Crystal, Symmetry, Method, Result
Na-Ra compound NaRa₃, P6₃/mmc, r²SCAN, conventional cell volume (Z = 2) 531.8 Å³; volume per atom 66.47 Å³
AgBiOSe, P4/nmm, r2SCAN+rVV10, unit cell volume (Z = 2) 149.9 Å³
In-Cu compound In₂Cu, P3̄m1, PBEsol, cell volume V 60.04 Å³; number of atoms in the cell 3
AgBiF4, R-3m, PBE, unit-cell volume (hexagonal axes) 295.8 Å³; number of atoms in the cell 18
Mg-Rh-Cu-Ag compound Mg₄RhCu₂Ag, R3̄m, SevenNet-0 (machine-learned potential), cell volume V (hexagonal axes) 387.5 Å³; number of formula units Z 3
Hg5SSe2Te2, R3m, PET-OMAD-S+D3(BJ) (machine-learned potential), unit cell volume (hexagonal axes) 878.3 Å³; number of atoms in the cell 30
SbOI₃, C2/m, rev-vdW-DF2, unit cell volume (Z = 4) 631.8 Å³; volume per atom 31.59 Å³
ScIrS₃ (scandium iridium sulfide), C2/m, r2SCAN+rVV10, unit cell volume (60 atoms) 1147 Å³
C10H6Cl2N2S2, P-1, PET-MAD-S 1.6+D3(BJ) (machine-learned potential), cell volume V 550.8 Å³; number of formula units Z 2; volume per atom 12.52 Å³
Ca2RuIrGaSi, Pmm2, PBEsol, unit cell volume 121.1 Å³; number of atoms in the cell 6
NaMnAs (sodium manganese arsenide), P4/nmm, r²SCAN, volume of the conventional unit cell (6 atoms) 122.6 Å³; volume per atom 20.43 Å³
CdZnS₂ (cadmium zinc sulfide), P6₃mc, Stillinger-Weber (force field), unit cell volume 177.2 Å³; number of formula units Z 2; volume per atom 22.15 Å³
Tl₄ZnHgSn₂S₈, P2, PET-OMat-S (machine-learned potential), cell volume V 463.8 Å³; number of formula units Z 1
güggenite (MgCu₂O₃), -, LDA, unit cell volume 111.9 Å³; number of atoms in the cell 12
MgAg₄P₂ (magnesium silver phosphide), P4₂/mnm, PBEsol, unit cell volume (14 atoms) 249.1 Å³
Sc-Ni-In compound ScNi₄In, Cmmm, HSE03, cell volume (Z = 2) 172.2 Å³
PbSnSSe, P4/mmm, PET-OMat-S (machine-learned potential), cell volume V (4 atoms) 110.6 Å³; volume per atom 27.64 Å³
c-sodium tetraselenophosphate, -, PET-OMAD-S+D3(BJ) (machine-learned potential), conventional cell volume 349.0 Å³; number of formula units Z 2; volume per atom 21.81 Å³
Pt-Ti-Al compound Pt₂TiAl, Pmmm, r²SCAN, unit cell volume (8 atoms) 119.4 Å³
MgAu2Zn5, C2/m, HSE06, conventional cell volume 267.2 Å³; number of formula units Z 2
Mn-Ir-Ni-Al compound MnIrNiAl, Pmmm, PBEsol, conventional cell volume 50.97 Å³; number of formula units Z 1
SnGeN₂, Ima2, PET-OMAD-S (machine-learned potential), volume of the unit cell 221.0 Å³; number of formula units Z 4; volume per atom 13.81 Å³
BeIn₂SnAs₂P₂, C2, PET-OMat-S (machine-learned potential), unit-cell volume (Z = 2) 392.5 Å³
GaAs3, R3m, r2SCAN+rVV10, "unit cell volume (hexagonal axes, Z = 3) 281.6 Å³"